formula  symmetry  case  theory  result
Eu2O(OH)Cl  C2/m  -  PBE  theoretical density 5.67 g/cm³; energy relative to the most stable decomposition products 100 meV per atom; cohesive energy Ec 4.59 eV/atom; Fermi-level density of states 0.13 per eV per atom
Ti2Cd intermetallic  I4/mmm  keeping the Ti2Pd lattice  LDA  electronic DOS in a window of about ±0.2 eV centered on the Fermi energy 1.054 states/eV per atom; mean carrier speed at the Fermi energy 2.788 10⁵ m/s
Ag2Ga2Se3S  C2  -  PBEsol  average distance from S to its 4 nearest neighbors 2.389 Å; average distance from Se to its 4 nearest neighbors 2.519 Å
Ba2CuZn  R3m  -  PBEsol with the coupling to phonons  Sommerfeld constant γ 11.17 mJ/(mol K²)